DFT results

Compound; Space group; Functional; Result
Cu4KS3; P4/mmm; PBEsol; "cell volume 133.8 Å³; number of atoms in the cell 8"
MoW2TiS2Se6; Pmm2; r2SCAN+D3(BJ); cell volume (Z = 1) 241.0 Å³
In4N3Sb; P3m1; PBEsol; "cell volume 153.0 Å³; number of formula units Z 1"
SnO2; P21; PBEsol; "cell volume 264.1 Å³; number of atoms in the cell 12"